{"formula": "ZrVAg2Ga4", "sg": "P4mm", "xc": "PBEsol+DMFT", "electronic specific-heat coefficient γ [mJ/(mol K²)]": 34.464}
{"formula": "FeHf₅Mn₄", "sg": "P4/mmm", "xc": "PBEsol+DMFT", "electronic specific-heat coefficient γ [mJ/(mol K²)]": 78.25}
{"formula": "PdSeTe", "sg": "P3m1", "xc": "PBEsol+DMFT", "electronic specific-heat coefficient γ [mJ/(mol K²)]": 3.051}
{"formula": "CrIr₃", "sg": "R3̄m", "xc": "PBEsol+DMFT", "electronic specific-heat coefficient γ [mJ/(mol K²)]": 17.776}
{"formula": "Ni2PtAl3", "sg": "P3m1", "xc": "PBEsol+DMFT", "electronic specific-heat coefficient γ [mJ/(mol K²)]": 7.518}
{"formula": "Al₃Co₂Fe₂Si", "sg": "P4/mmm", "case": "4 + 4 superlattice", "xc": "PBEsol+DMFT", "electronic specific-heat coefficient γ [mJ/(mol K²)]": 20.424}
{"formula": "(100) AsFe₂NSr surface", "sg": "Cmcm", "case": "5.8 Å film", "xc": "PBEsol+DMFT", "electronic specific-heat coefficient γ [mJ/(mol K²)]": 36.585}
{"formula": "Co2Ni2GaHg3", "sg": "Fmmm", "xc": "PBEsol+DMFT", "electronic specific-heat coefficient γ [mJ/(mol K²)]": 24.600}
{"formula": "Co₂Ni₅Pt₅", "sg": "C2/m", "xc": "PBEsol+DMFT", "electronic specific-heat coefficient γ [mJ/(mol K²)]": 182.9}
{"formula": "GeNi₈", "sg": "I4/mmm", "xc": "PBEsol+DMFT", "electronic specific-heat coefficient γ [mJ/(mol K²)]": 78.471}
{"formula": "(112̄0) AgCoCu₂ surface", "sg": "R3m", "case": "3.9 Å film", "xc": "PBEsol+DMFT", "electronic specific-heat coefficient γ [mJ/(mol K²)]": 69.32}
{"formula": "TiAu2", "sg": "I4/mmm", "xc": "PBEsol+DMFT", "electronic specific-heat coefficient γ [mJ/(mol K²)]": 7.146}